{"compound": "Ge2AsS2", "space_group": "C2/m", "system": "(401) surface, ending in S over Ge", "method": "r2SCAN+rVV10", "isotropic surface stress f (tensile positive) [N/m]": 0.3}
{"compound": "(100)-oriented Fe7Sn8 surface", "space_group": "P2/m", "system": "terminated by half a plane of Fe, with Sn beneath", "method": "r²SCAN", "isotropic surface stress f (tensile positive) [N/m]": 0.8}
{"compound": "(010)-oriented Ba2CaO6Pd3 surface", "space_group": "Fmmm", "system": "terminated by half a plane of Ba, with Ba beneath", "method": "r²SCAN", "isotropic surface stress f (tensile positive) [N/m]": -0.2}
{"compound": "K2PdCl4", "space_group": "P4/mmm", "system": "(100) surface, ending in half a plane of K over 2 Cl", "method": "r2SCAN+rVV10", "isotropic surface stress f (tensile positive) [N/m]": -0.1}
{"compound": "(10-1)-oriented Ge5Te6 surface", "space_group": "C2/m", "system": "Ge5Te6-terminated, with Ge5Te6 beneath", "method": "r2SCAN+rVV10", "isotropic surface stress f (tensile positive) [N/m]": 0.5}
{"compound": "(01-15)-oriented η-N2Ti3 surface", "system": "Ti-terminated, with N beneath", "method": "r²SCAN", "isotropic surface stress f (tensile positive) [N/m]": 2.3}
{"compound": "(130)-oriented MgN4Ta2 surface", "space_group": "Cmcm", "system": "N-terminated, with Mg beneath", "method": "r²SCAN", "isotropic surface stress f (tensile positive) [N/m]": 4.0}
{"compound": "(11-2)-oriented O12Rh2Y5 surface", "space_group": "C2/m", "system": "O-terminated, with RhO4 beneath", "method": "r²SCAN", "isotropic surface stress f (tensile positive) [N/m]": 1.9}
{"compound": "(101)-oriented AsCoLaN surface", "space_group": "P4/nmm", "system": "La-terminated, with Co beneath", "method": "r²SCAN", "isotropic surface stress f (tensile positive) [N/m]": -1.0}
{"compound": "Sr3Zr2O7", "space_group": "I4/mmm", "system": "(001) surface, ending in O over Sr", "method": "r²SCAN", "isotropic surface stress f (tensile positive) [N/m]": 0.8}
{"compound": "Ba2Ru7O18", "space_group": "P-1", "system": "(011) surface, ending in O (out of 3 O) over O, Ru, 2 O (out of 3 O) and Ru", "method": "r²SCAN", "isotropic surface stress f (tensile positive) [N/m]": 0.1}
{"compound": "Gd2Ni2In", "space_group": "Cmmm", "system": "(110) surface, ending in half a plane of In over Ni", "method": "r²SCAN", "isotropic surface stress f (tensile positive) [N/m]": 0.9}
{"compound": "(0001)-oriented As2Sn2Sr surface", "space_group": "R-3m", "system": "Sn-terminated, with As beneath", "method": "r2SCAN+rVV10", "isotropic surface stress f (tensile positive) [N/m]": 1.1}
{"compound": "(110)-oriented CsCl-type RuZr surface", "system": "RuZr-terminated, with RuZr beneath", "method": "r²SCAN", "isotropic surface stress f (tensile positive) [N/m]": 3.1}
{"compound": "Sc3MgRu2", "space_group": "P4/mmm", "system": "(101) surface, ending in Ru over Sc", "method": "r²SCAN", "isotropic surface stress f (tensile positive) [N/m]": 1.0}
{"compound": "MgIn", "space_group": "P4/mmm", "system": "(101) surface, ending in MgIn over MgIn", "method": "r²SCAN", "isotropic surface stress f (tensile positive) [N/m]": 1.2}